DFT results

crystal, space group, theory, result
SrHfSbBi, R3m, DFT-PBEsol, "volume of the conventional unit cell (hexagonal axes, Z = 3) 357.3 Å³"
CdInAlSe3Te, P1, DFT-PBEsol, volume of the conventional unit cell (7 atoms) 197.0 Å³
Ti2B3O8, C2, r2SCAN+U, volume of the conventional unit cell (52 atoms) 430.0 Å³
lanthanum hydride oxide, "F-43m, no. 216", DFT (r2SCAN), volume of the conventional unit cell 182.6 Å³; number of formula units Z 4
PtSc2SnO6, "P-6m2, no. 187", MACE-MPA-0 (machine-learned potential), volume of the conventional unit cell 132.2 Å³; number of atoms in the cell 10; volume per atom 13.22 Å³
CdMg2STe2, "C222, no. 21", SOGGA, volume of the conventional unit cell 313.6 Å³; number of atoms in the cell 12
Rb3KH4, "Cmmm, no. 65", DFT (r2SCAN), volume of the conventional unit cell 415.4 Å³; number of atoms in the cell 16; volume per atom 25.96 Å³
CoCuPt2NiAl5, "Amm2, no. 38", hybrid DFT (HSE06), volume of the conventional unit cell (20 atoms) 265.7 Å³
C12H8O10P2W2, "P-1, no. 2", r2SCAN+rVV10, volume of the conventional unit cell (Z = 1) 460.0 Å³
TaAs, I41md, r2SCAN50, volume of the conventional unit cell (8 atoms) 132.8 Å³
brookite (titanium(IV) oxide), -, DFT (r2SCAN), volume of the conventional unit cell (Z = 8) 258.5 Å³; volume per atom 10.77 Å³
Co2SnGe, "P2_1/c, no. 14", DFT-PBEsol, volume of the conventional unit cell (16 atoms) 229.4 Å³; volume per atom 14.34 Å³
Pb3Zn2STe4, "Cm, no. 8", DFT (r2SCAN), volume of the conventional unit cell (Z = 2) 708.7 Å³; volume per atom 35.44 Å³
KIrSe2, "R3m, no. 160", TM, "volume of the conventional unit cell (hexagonal axes, 12 atoms) 272.3 Å³"
La4YSc, "Cmmm, no. 65", DFT (r2SCAN), volume of the conventional unit cell (12 atoms) 421.3 Å³
ZnGa2TiO6, Cm, DFT (r2SCAN), volume of the conventional unit cell (Z = 16) 1662 Å³